r²SCAN+rVV10 run on Pt3 Te8 [R-3] finished: unit cell volume (hexagonal axes, Z = 3) = 828.0 Å³
r²SCAN+D4 run on Hf1 Pt1 S2 Se2 [R-3m] finished: volume of the unit cell (hexagonal axes, 18 atoms) = 415.8 Å³, volume per atom = 23.10 Å³
r²SCAN run on Au1 In1 Rh1 Y1 [Pmmm] finished: volume of the conventional unit cell (Z = 1) = 78.52 Å³, volume per atom = 19.63 Å³
r²SCAN run on CsCl-type PdBe finished: cell volume (Z = 1) = 22.24 Å³
HSEsol run on Pb5(PO4)3Cl [P63/m] finished: unit cell volume (Z = 2) = 622.9 Å³
PET-MAD-S 1.6 (machine-learned potential) run on Pb1 Se1 Sn1 Te1 [Pmm2] finished: volume of the unit cell = 252.6 Å³, number of formula units Z = 2
r²SCAN run on LaYCoAlO6 [Pc] finished: volume of the conventional unit cell = 212.2 Å³, number of formula units Z = 2, volume per atom = 10.61 Å³
PET-MAD-S 1.6 (machine-learned potential) run on Nb2 Pd3 Pt3 [C222] finished: volume of the conventional unit cell (16 atoms) = 248.2 Å³, volume per atom = 15.51 Å³
GGA-PBEsol run on In1 Sn2 V9 [Cmcm] finished: unit cell volume (48 atoms) = 714.7 Å³
rVV10 run on Ag5 As1 Ga1 [P4/mmm] finished: cell volume V (Z = 1) = 137.0 Å³
r²SCAN run on ThRu4Sb12 [Im-3] finished: cell volume = 808.9 Å³, number of formula units Z = 2
MACE-MPA-0 (machine-learned potential) run on O2 Te1 U2 [I4/mmm] finished: volume of the unit cell (Z = 2) = 191.8 Å³, volume per atom = 19.18 Å³
r²SCANh run on double perovskite Cs2NaFeCl6 [Fm-3m] finished: unit cell volume = 1111 Å³, number of atoms in the cell = 40
r²SCAN run on Cd1 F6 Zn2 [P42/mnm] finished: volume of the unit cell (Z = 2) = 228.4 Å³
r²SCAN run on AuAg3In [R3m] finished: volume of the conventional unit cell (hexagonal axes, 15 atoms) = 278.2 Å³
r²SCAN run on FeSi-type CoGe finished: unit cell volume = 96.56 Å³, number of atoms in the cell = 8
r²SCAN run on As2 Be1 Sr1 [Imm2] finished: conventional cell volume = 337.0 Å³, number of atoms in the cell = 16, volume per atom = 21.06 Å³
optPBE-vdW run on CoPd2In2 [P3m1] finished: unit cell volume (Z = 1) = 92.42 Å³
r²SCAN+rVV10 run on γ′-V2O5 finished: volume of the unit cell (28 atoms) = 366.8 Å³
SevenNet-l3i5+D3(BJ) (machine-learned potential) run on Ca2 La1 O6 Ru1 [P-1] (remark: not the ground state; doubtful) finished: volume of the conventional unit cell = 139.3 Å³, number of atoms in the cell = 10
PW91 run on body-centered cubic Nb finished: unit cell volume = 36.08 Å³, number of atoms in the cell = 2
PET-OMat-S+D3(BJ) (machine-learned potential) run on HfZrSe4 [C2/m] finished: unit cell volume = 292.0 Å³, number of atoms in the cell = 12
GGA-PBEsol run on tolbachite (CuCl2) [C2/m] finished: unit cell volume = 133.7 Å³, number of atoms in the cell = 6
r²SCAN run on Fr2KBr3 [P-3m1] finished: unit-cell volume = 277.3 Å³, number of atoms in the cell = 6